DFT results

1. NiZrSe5 (P-1): r2SCAN+rVV10 density 5.64 g/cm³, ΔE vs. competing phases 29 meV per atom, atomisation energy per atom 4.32 eV/atom, density of states at the Fermi energy 0.09 per eV per atom